1. Zn3AsI3 in No. 6: r²SCAN+rVV10 electron effective mass for density of states calculations 0.18 m_e, electron effective density of states (Nc) at 300 K 1.9e+18 cm⁻³, E_CB2 − E_CB1 0.51 eV, effective mass (holes) 0.47 m_e, hole density-of-states effective mass 0.87 m_e, effective density of states in the valence band at 300 K 2e+19 cm⁻³
2. KTaP2O6(P2O7) in No. 19, interstitial H (H_i): r²SCAN with HSE06 band edges ZPL for capture of a valence-band hole (initial charge state 0) 3.95 eV, E_rel (h⁺ capture at q = 0) 1.05 eV, average vibrational quantum for hole capture by a center of charge 0 110 meV, lower bound to the Huang-Rhys S factor for hole capture at a centre in charge state 0 9.6, classical hole capture barrier (q = 0) 1.99 eV, peak emission energy Eem for hole capture at charge 0 (if radiative) 2.89 eV